We ran r²SCAN on Sc4CoRu3 (I4/mmm) and found that its net spin moment is 0.00 μB/atom.